We ran DFT-r2SCAN on PtPdB (space group #10) and found that its shortest B–neighbor distance in the first coordination shell is 2.108 Å and its longest B bond length in the first coordination shell is 2.192 Å.